Simulation summary

| Compound | Space group | Functional | Result |
|---|---|---|---|
| ZrV4IrGa2 | I4/mmm | DFT (r2SCAN) | cell volume V 232.1 Å³; number of formula units Z 2 |
| monoclinic niobium triiodide | C2/m, no. 12 | r2SCAN+rVV10 | cell volume V 587.2 Å³; number of formula units Z 4; volume per atom 36.70 Å³ |
| tetragonal ZrNbSb | I4/mmm, no. 139 | r2SCAN+D3(BJ)+SOC | cell volume V (Z = 4) 250.0 Å³; volume per atom 20.84 Å³ |
| rhombohedral LaCu$_{3}$ | R$\bar{3}$m, no. 166 | DFT (r2SCAN) | cell volume V (hexagonal axes) 223.6 Å³; number of formula units Z 3 |
| cubic KLiBaCaH$_{6}$ | F$\bar{4}$3m, no. 216 | DFT (r2SCAN) | cell volume V 600.4 Å³; number of formula units Z 4; volume per atom 15.01 Å³ |
| Hf6InPb | P4/mmm | DFT (r2SCAN) | cell volume V (Z = 1) 176.6 Å³ |
| CsNbS2 | P-6m2 | MACE-MPA-0+D3(BJ) (machine-learned potential) | cell volume V (Z = 1) 88.71 Å³ |
| orthorhombic HfWO$_{5}$ | Pmn2$_{1}$, no. 31 | SevenNet-0+D3(BJ) (machine-learned potential) | cell volume V 202.5 Å³; number of formula units Z 2 |